CsBa11Th4Au24Zn8 in P6/mmm (temperature: 1200) was studied in PET-MAD, by classical dynamics at 300 K, where its linear CTE at 300 K (MD, universal potential) equals 15.9 10⁻⁶/K.